First-principles data

At the r2SCAN+SOC level, tetragonal Mg2Zn2SeTe3 (space group #115) shows a volume of the conventional unit cell of 235.7 Å³ and a number of formula units Z of 1.

At the rVV10 level, monoclinic NbMoS4 (space group #8) shows a volume of the conventional unit cell of 229.2 Å³, a number of formula units Z of 2 and a volume per atom of 19.10 Å³.

At the r²SCAN level, InSn3 (space group I4/mmm) shows a volume of the conventional unit cell of 216.2 Å³ and a number of formula units Z of 2.

At the r²SCAN level, trigonal Cu2TaAl (space group #156) shows a volume of the conventional unit cell (Z = 3) of 164.6 Å³.

According to r²SCAN, tetragonal Ca2Ir3InGa4 (space group #115) has a volume of the conventional unit cell (Z = 1) of 189.6 Å³.

According to GGA-PBEsol, orthorhombic Zr4Nb4AlGa3 (space group #38) has a volume of the conventional unit cell of 444.9 Å³ and a number of atoms in the cell of 24.

According to r²SCAN, CaS (space group F-43m) has a volume of the conventional unit cell (Z = 4) of 247.8 Å³.

According to EAM (force field), Ti2Cu12AlNi (space group Fmm2) has a volume of the conventional unit cell of 830.6 Å³ and a number of formula units Z of 4.

According to PET-OMat-S (machine-learned potential), orthorhombic VRe (space group #74) has a volume of the conventional unit cell of 112.7 Å³, a number of formula units Z of 4 and a volume per atom of 14.09 Å³.

At the GGA-PBEsol level, tetragonal V2Pt3 (space group #139) shows a volume of the conventional unit cell (Z = 2) of 140.1 Å³.

At the r²SCAN level, orthorhombic BaPtZn (space group #62) shows a volume of the conventional unit cell (Z = 4) of 306.2 Å³ and a volume per atom of 25.52 Å³.

At the GGA-PBEsol level, CsRbAuP (space group Ama2) shows a volume of the conventional unit cell of 511.6 Å³ and a number of atoms in the cell of 16.

According to r2SCAN+D3(BJ), Bi4S3Te3 (space group C2/m) has a volume of the conventional unit cell of 627.6 Å³ and a number of formula units Z of 2.

According to r²SCAN, orthorhombic MoN (space group #36) has a volume of the conventional unit cell (Z = 16) of 322.2 Å³ and a volume per atom of 10.07 Å³.

According to MACE-MPA-0 (machine-learned potential), tetragonal LaZnSb2 (space group #129) (remark: doubtful: it relaxed to a cell whose proportions differ from the given one's by over 8%) has a volume of the conventional unit cell (Z = 2) of 214.0 Å³ and a volume per atom of 26.75 Å³.

According to GGA-PBEsol, KICl2 (space group P63/mmc) has a volume of the conventional unit cell of 329.4 Å³ and a number of atoms in the cell of 8.